HSE06 + spin-orbit coupling run on SnHgCu2S4 (I-42m) finished: undoped conductivity over relaxation time (a, 600 K) = 0.0042 ×10¹⁸ per Ω m s, undoped conductivity over relaxation time (a, 900 K) = 0.080 ×10¹⁸ per Ω m s, undoped conductivity over relaxation time (c, 600 K) = 0.0048 ×10¹⁸ per Ω m s, undoped conductivity over relaxation time (c, 900 K) = 0.089 ×10¹⁸ per Ω m s
PBEsol run on NbRuSr2O6 (Fm-3m) finished: magnetic moment = 0.09 μB/atom
HSE06 run on Mo2MgO7 (P21/c) finished: formation energy = -2.16 eV/atom
r²SCAN run on Cu4Pt5Co (P4/mmm) finished: reflectance (450 nm) = 56 %, reflectance (550 nm) = 64 %, reflectance (633 nm) = 68 %, reflectance (650 nm) = 69 %
r2SCAN+rVV10 shifted to the HSE06 gap run on ordered Ba0.25Ca0.75S (P63/mmc) finished: onset of direct absorption at 1 per μm = 3.88 eV, calculated onset above band gap = 0.80 eV, onset of direct absorption at 10 per μm = 4.00 eV, direct absorption at 589 nm = 0.00 per μm, efficiency of an ideal solar cell 0.5 μm thick by direct absorption = 0.1 %
r2SCAN+rVV10 run on K3H(CO3) (R-3c), (01-15) surface (remark: may be polar) finished: surface energy = 0.44 J/m2
r²SCAN run on NiMgEuH4 (P213) finished: magnetisation = 1.05 T
PET-MAD-S 1.6 (machine-learned potential) run on GaAlPt2Mg (Fmm2) finished: formation energy = -0.84 eV/atom
r²SCAN run on Zr2Sc2N3 (C2/m) finished: volume = 13.5 Å³/atom
PET-MAD-S 1.6 (machine-learned potential) run on Ge4RuP4 (P1), +1.5% biaxial strain in the (001) plane finished: energy relative to the unstrained cell = 4.869 meV/atom, mean in-plane stress, positive in tension = 2.789 GPa
r²SCAN run on Pt2AlCrO8 (Immm) finished: unscreened plasma energy of free electrons = 1.80 eV, least unscreened plasma energy over polarisations = 1.61 eV, lowest plasmon = 1.16 eV, width of clear window above plasmon = 0.30 eV, sunlight absorbed by an opaque piece = 74 %, daylight through a 10 nm film = 70 %
r²SCAN run on Fe2SrB6 (Immm) finished: mean Bader charge (Sr) = 1.32 e, mean Bader charge (Fe) = 0.56 e, mean Bader charge (B) = -0.41 e
rVV10 run on Cd2Pb4O4BrCl3 (P1), +0.75% biaxial strain in the (010) plane finished: volume = 22.7 Å³/atom
HSE06 run on C13H9CuN3O3S2 (P-1) finished: sizes of the largest moments within atomic spheres (Cu) = 0.73 μB
r2SCAN+rVV10 run on YSbTe (Pnma) finished: nearest neighbours (Sb–Sb) = 2.88 Å, nearest neighbours (Y–Sb) = 3.16 Å, nearest neighbours (Y–Te) = 3.16 Å
r2SCAN+rVV10 run on orthorhombic Te2SO7(110) with a hexagonal Hf(0001) overlayer (remark: this method failed a lab check: work of separation) finished: work of separation = 3.74 J/m²
HSE06 run on SrNiGeZn2 (Cmcm) finished: formation energy = -0.31 eV/atom
N12 run on Pt6CdMg3Si2 (R3m) (remark: doubtful: the average over energy may be far from the value at the Fermi level itself, and can even change the other way) finished: density of states within about 0.4 eV of the Fermi level = 0.266 states/eV per atom
r2SCAN shifted to the HSE06 gap run on BeMnSe2 (I-42d) finished: refractive index at 589 nm (across c) = 2.55, refractive index at 589 nm (along c) = 2.51
optB88-vdW run on YLaAsSb (R3m) finished: calculated band gap = 0.00 eV
r²SCAN run on SnMnCr3V (P3m1) finished: density = 6.84 g/cm³, energy above competing phases = 76 meV/atom, cohesive energy = 3.61 eV/atom, states at Fermi level = 0.15 per eV per atom
r2SCAN+U run on V2NiO6 (C2/m) finished: elastic constant (C46) = -5.4 GPa
PBEsol+U run on IrLaSbO6 (P312) finished: static dielectric constant = 15.6
r2SCAN+rVV10 run on FrAsH (C2/m) finished: energy above hull = 0.0 meV/atom, density = 5.69 g/cm³, formation energy with spin-orbit coupling = -0.385 eV/atom